Computed values

We ran r²SCAN on Mo3Li2S4 in No. 2 and found that its unit cell volume (Z = 2) is 297.7 Å³. We ran r²SCAN on ReMo5AsTe7 in No. 2 and found that its unit cell volume (28 atoms) is 721.6 Å³. When Rh2Cr in No. 139 is calculated with r²SCAN, the unit cell volume is 77.93 Å³ and the number of formula units Z is 2. When EuAg3Ga in I4mm is calculated with HSE (remark: doubtful: it relaxed to a cell whose proportions differ from the given one's by over 8%), the unit cell volume is 229.1 Å³ and the number of atoms in the cell is 10.